We ran r²SCAN+D3(BJ) on In3Se2S (Cm) and found that its cell volume V (Z = 4) is 684.5 Å³ and its volume per atom is 28.52 Å³.
When monoclinic IrPt3Si4 (Pm) is calculated with GGA-PBE, the cell volume V (Z = 1) is 120.8 Å³ and the volume per atom is 15.10 Å³.
When triclinic AgBr5ClNa2Tl (P1) is calculated with r²SCAN, the cell volume V is 288.3 Å³ and the number of atoms in the cell is 10.
When hexagonal ordered Mg0.75Zn0.25O (P6_3/mmc) is calculated with HSE, the cell volume V (16 atoms) is 177.4 Å³ and the volume per atom is 11.09 Å³.
We ran r²SCAN on hexagonal CGe3Hf2Ta3 (P6_3/mcm) and found that its cell volume V (Z = 2) is 283.5 Å³.
When scheelite-type sodium perrhenate is calculated with HSEsol, the cell volume V (Z = 4) is 328.3 Å³.
We ran r²SCAN on tetragonal BiCo2LaO6 (P4mm) and found that its cell volume V is 130.4 Å³ and its number of formula units Z is 1.
When monoclinic CaPbSr2Te4 (P2/m) is calculated with PET-OMat-S (machine-learned potential), the cell volume V is 289.6 Å³ and the number of formula units Z is 1.
When orthorhombic Se4SnY2 (Pnma) is calculated with r²SCAN+rVV10, the cell volume V (Z = 4) is 770.6 Å³.
When cubic AuH6Na2 (Fm-3m) is calculated with r²SCAN, the cell volume V (36 atoms) is 378.4 Å³ and the volume per atom is 10.51 Å³.
When cubic lead selenide (PbSe) (Pm-3m) is calculated with GFN1-xTB (tight binding), the cell volume V (2 atoms) is 45.24 Å³ and the volume per atom is 22.62 Å³.
We ran r²SCAN on orthorhombic Nb2Ti (Fmmm) and found that its cell volume V (Z = 4) is 212.9 Å³.
We ran HSE on NiMgAs (F-43m) and found that its cell volume V is 187.2 Å³ and its number of atoms in the cell is 12.
When trigonal MoSe8TiW2 (P3m1) is calculated with r²SCAN+rVV10, the cell volume V (12 atoms) is 253.2 Å³.
When trigonal KN3Zr2 (P-3m1) is calculated with r²SCAN, the cell volume V (Z = 1) is 85.50 Å³.
When trigonal Al2NTi6 (P-3m1) is calculated with HSE12s, the cell volume V (9 atoms) is 134.1 Å³.